Computed values

compound  symmetry  functional  remark  average Fermi velocity [10⁵ m/s]
tetragonal TiPtNiZn  I-4m2, #119  r²SCAN  -  1.907
hexagonal GaAs (gallium arsenide)  P6₃/mmc, #194  LDA  doubtful  8.505
cubic Ti₃Sn  Pm-3m, #221  HSE06  doubtful  2.222
hexagonal Ag₃In  P-6m2, #187  GAM  doubtful  11.00
L12-ordered Au₃Cu  -  r²SCAN  -  8.969